Simulation summary

MoPt2Zn [P4/mmm, No. 123] by r2SCAN => second-order elastic constant C11 433 GPa, second-order elastic constant C12 75.6 GPa, second-order elastic constant C13 186 GPa, second-order elastic constant C33 304 GPa, second-order elastic constant C44 111 GPa, second-order elastic constant C66 85.5 GPa
FeAgZn6 [P4/mmm] by r2SCAN => second-order elastic constant C11 139 GPa, second-order elastic constant C12 90.9 GPa, second-order elastic constant C13 96.0 GPa, second-order elastic constant C33 132 GPa, second-order elastic constant C44 52.5 GPa, second-order elastic constant C66 64.7 GPa
orthorhombic MnNiSi by r2SCAN => second-order elastic constant C11 216 GPa, second-order elastic constant C12 124 GPa, second-order elastic constant C13 86.5 GPa, second-order elastic constant C22 228 GPa, second-order elastic constant C23 117 GPa, second-order elastic constant C33 316 GPa
Zr3Au2Al [P4/mmm] by r2SCAN => second-order elastic constant C11 146 GPa, second-order elastic constant C12 111 GPa, second-order elastic constant C13 110 GPa, second-order elastic constant C33 198 GPa, second-order elastic constant C44 81.5 GPa, second-order elastic constant C66 42.0 GPa
Nb2CoZn3 [P63/mmc, No. 194] by r2SCAN => second-order elastic constant C11 288 GPa, second-order elastic constant C12 107 GPa, second-order elastic constant C13 99.7 GPa, second-order elastic constant C33 280 GPa, second-order elastic constant C44 95.0 GPa
Y4Si7 [C2/m, No. 12] by r2SCAN => second-order elastic constant C11 123 GPa, second-order elastic constant C12 52.0 GPa, second-order elastic constant C13 65.9 GPa, second-order elastic constant C22 113 GPa, second-order elastic constant C23 74.2 GPa, second-order elastic constant C33 125 GPa
NaAgC2 [P4/mmm, No. 123] by r2SCAN => second-order elastic constant C11 44.3 GPa, second-order elastic constant C12 13.9 GPa, second-order elastic constant C13 4.2 GPa, second-order elastic constant C33 373 GPa, second-order elastic constant C44 3.3 GPa, second-order elastic constant C66 15.6 GPa
Cu4Au3Zn2 [P-1, No. 2] by r2SCAN => second-order elastic constant C45 -5.5 GPa, second-order elastic constant C46 14.1 GPa, second-order elastic constant C56 -1.0 GPa
Cu3In3O8 [P21/c, No. 14] by r2SCAN => second-order elastic constant C46 -1.5 GPa
MnFe2Ge3 [Cmmm] by r2SCAN => second-order elastic constant C44 56.4 GPa, second-order elastic constant C55 49.7 GPa, second-order elastic constant C66 77.2 GPa
SrWON2 [P1] by r2SCAN => second-order elastic constant C44 75.4 GPa, second-order elastic constant C55 71.8 GPa, second-order elastic constant C66 104 GPa, second-order elastic constant C14 -9.6 GPa, second-order elastic constant C15 -6.4 GPa, second-order elastic constant C16 0.2 GPa
Cs4BrCl3 [Pm-3m] by r²SCAN+rVV10 => second-order elastic constant C11 38.5 GPa, second-order elastic constant C12 3.9 GPa, second-order elastic constant C44 2.5 GPa
Er2FeC4 [Ibam, No. 72] by r2SCAN => second-order elastic constant C11 342 GPa, second-order elastic constant C12 148 GPa, second-order elastic constant C13 51.8 GPa, second-order elastic constant C22 214 GPa, second-order elastic constant C23 70.9 GPa, second-order elastic constant C33 376 GPa
Sc3Al2Ge4 [C2/m, No. 12] by r2SCAN => second-order elastic constant C44 79.6 GPa, second-order elastic constant C55 59.3 GPa, second-order elastic constant C66 57.9 GPa, second-order elastic constant C15 12.5 GPa, second-order elastic constant C25 1.1 GPa, second-order elastic constant C35 11.3 GPa
Fe2AsTe3 [Pm, No. 6] by r2SCAN => second-order elastic constant C11 160 GPa, second-order elastic constant C12 53.9 GPa, second-order elastic constant C13 37.9 GPa, second-order elastic constant C22 131 GPa, second-order elastic constant C23 21.1 GPa, second-order elastic constant C33 223 GPa
Sc8PtGa2 [C2/m] by r2SCAN => second-order elastic constant C44 60.0 GPa, second-order elastic constant C55 23.6 GPa, second-order elastic constant C66 47.7 GPa, second-order elastic constant C15 4.0 GPa, second-order elastic constant C25 -0.1 GPa, second-order elastic constant C35 -8.1 GPa